First-principles data

When WO3 (P21/c) is measured, the smallest direct gap is 3.5 eV (direct optical gap, photoelectrochemical) and the density is 7.3 g/cm³. Within HSE06 hybrid DFT, trigonal WO<sub>3</sub> in P-3c1 is found to have a calculated least direct gap of 3.29 eV, a density of 6.77 g/cm³ and an energy above competing phases of 8 meV/atom.
tetragonal LiYAlVN<sub>4</sub> in I-4 was studied in HSE06 hybrid DFT, where its calculated least direct gap equals 3.62 eV and its calculated band gap with spin-orbit coupling equals 3.43 eV.
Within HSE06 hybrid DFT, monoclinic NaLi<sub>3</sub>Rh<sub>2</sub>O<sub>6</sub> in C2/m is found to have a calculated least direct gap of 0.95 eV.
Within HSE06 hybrid DFT, monoclinic LiMnO<sub>4</sub> in P2<sub>1</sub>/c is found to have a calculated least direct gap of 2.75 eV.
Within HSE06 hybrid DFT, Hg2CdTe3 in Cc is found to have a calculated least direct gap of 0.47 eV and a calculated band gap with spin-orbit coupling of 0.17 eV.
Within HSE06 hybrid DFT, orthorhombic Rb<sub>2</sub>FeSnCl<sub>6</sub> in Immm is found to have a calculated least direct gap of 3.27 eV and a calculated band gap with spin-orbit coupling of 3.08 eV.
tetragonal TlBaUS<sub>4</sub> in I4mm was studied in HSE06 hybrid DFT, where its calculated least direct gap equals 2.16 eV.
Cs<sub>2</sub>SnI<sub>6</sub> double perovskite (r2SCAN+rVV10 optimized structure) was studied in DD-RSH-CAM, where its calculated least direct gap equals 1.52 eV.